DFT results

formula  space group  case  method  median phonon mean free path for heat conduction [nm]  median group velocity of heat-carrying phonons [km/s]  median τ$_{ph}$ (heat carriers) [ps]
tetragonal Mg$_{30}$NiFeO$_{32}$  P4/mmm, tetragonal  300 K  r2SCAN+U  210  6.0  36